Computed values

melilite-type Ca₂BeSi₂O₇ / DFT (r2SCAN) / dimensionless Fröhlich coupling strength for electrons 2.41 / stabilisation energy of the electron polaron 174 meV / polaron mass for electrons 0.84 m_e / average ħω_LO 70 meV
Bi2Ga4O9 (Pbam), O 1s core level / hybrid DFT (HSE06) / binding energy below the valence band edge 526.88 eV
RbKC2O2 (Cmcm), +3% uniaxial strain along [010], other dimensions held / DFT (PBEsol) (remark: doubtful) / hole eff. mass (directional harmonic avg.) 2.631 m_e
P4/mmm TaRu(110) on P63/mmc Mg3BN3(10-12) / r2SCAN+rVV10 / d_min (film–substrate) 1.97 Å / interfacial dipole shift 2.38 eV
PdPbI6 (R-3m), +0.75% biaxial strain in the (0001) plane / r2SCAN-L / theoretical VBM–CBM gap 0.0 eV
CuAlSeS (I212121), at 300 K / DFT (r2SCAN) / lattice component of thermal conductivity (κl) 5.2 W/mK / lattice thermal conductivity κl in the absence of isotopic disorder 5.2 W/mK / lattice thermal conductivity κL for 100 nm grains 2.3 W/mK / lattice thermal diffusivity 2.8 mm²/s / constant-volume heat capacity 1.86 MJ/(m³ K) / specific-heat-weighted anharmonic phonon linewidth in percent of frequency 2.7
BiCoO(PO₄) (P2₁/c) / r2SCAN+U / antiferromagnetic ordering temperature 9.9 K / mean-field transition temperature TMF 14 K / TCW -6.9 K / spin-wave bandwidth 3.2 meV / maximum spin wave speed c_max 1.4 km/s / velocity of the slowest spin waves 0.54 km/s
WNbVCrC3 (Pm) / DFT (r2SCAN) / mean atomic volume 11 Å³/atom
SnB₂S₄ (P2₁/c) / DFT (r2SCAN) / elastic stiffness constant C44 29.9 GPa / elastic stiffness constant C55 20.7 GPa / elastic stiffness constant C66 24.7 GPa / elastic stiffness constant C15 -7.9 GPa / elastic stiffness constant C25 -0.8 GPa / elastic stiffness constant C35 -26.5 GPa
ZrPtNi₃Pd (R3m) / DFT (r2SCAN) / mean atomic volume 14 Å³/atom
MoSeS (P3̄m1) / hybrid DFT (HSE06) / theoretical direct gap Eg^dir 1.06 eV
ZrS₃ (Cmcm) / r2SCAN+SOC (remark: The undoped crystal's own electrons and holes change the coefficient by 10 μV/K or more up to 10¹⁸ per cm³ at 900 K, and the second set's often at heavier doping and lower temperature too. Those values hang on the gap, and on giving electrons and holes the same relaxation time. r2SCAN usually makes a gap too narrow. HSE06 gives these bands a gap of 1.82 eV) / intrinsic conductivity per unit relaxation time (σ/τ) at T = 900 K 0.0037 ×10¹⁸ per Ω m s
Y₂Ir₂Ge (C2/c) / DFT (r2SCAN) / bare plasma frequency ωpl 2.74 eV / vF,rms 2.91 ×10⁵ m/s / ρλ 21.1 ×10⁻¹⁶ Ω m² / ħω_p,min 2.30 eV / maximum plasma energy ħω_p 3.29 eV / resistivity × MFP along the best axis 15.9 ×10⁻¹⁶ Ω m²
SiSeS(301̄) surface (C2/m) / r2SCAN+rVV10 / specific surface energy 0.1 J/m^2
β-Sr₂SiO₄ / DFT (r2SCAN) / formation energy -3.3 eV per atom; vs expt.: formation enthalpy -2329 kJ/mol (monoclinic)
YAgSn (P63mc) / PBEsol+SOC / critical temperature for superconductivity with Coulomb parameter μ* = 0.10 0.00 K / critical temperature for superconductivity with Coulomb parameter μ* = 0.16 0.00 K
C₁₃H₁₇N₃O (P2₁) / hybrid DFT (HSE06) / theoretical direct gap Eg^dir 4.79 eV / theoretical Eg (with SOC) 4.68 eV
phenakite-type BeP₂N₄ / DFT (r2SCAN) / bulk elastic modulus 238 GPa
ZrNi₂Si₂ (I4/mmm), (100) in-plane biaxial strain of -1% / DFT (LDA) / DOS within ~0.2 eV of EF 0.553 states/eV per atom
LaY₄Al₂ (R3̄m) / DFT (r2SCAN) / formation energy -0.2 eV per atom
PdZrF₆ (R3̄) / PBEsol+DMFT / maximum PM-phase persistent d-shell moment 1.850 μB / largest instantaneous d-electron local moment 1.889 μB
Sc₂RuSn (P4/mmm) / DFT (r2SCAN) / 400–700 nm absorption cross section per volume of a sphere in water in the small-particle limit 13 μm²/μm³ / 700–1350 nm absorption cross section per volume of a sphere in water in the small-particle limit 3.9 μm²/μm³
Nb₃O₇F (Pnma) / r2SCAN shifted to the HSE06 gap / refractive index n along [100] at λ = 589 nm 2.15 / RI at 589 nm (along b) 2.20 / index of refraction along c at a wavelength of 589 nm 2.23
SrMg₁₄CoO₁₆ (Pmmm) / r2SCAN+U shifted to the HSE06 gap / n∞ 1.73 / optical dielectric constant 3.00 / index of refraction at 589 nm 1.75 / long-wavelength refractive-index anisotropy 0.021 / Δn at 589 nm 0.023 / Abbe number (νd) 57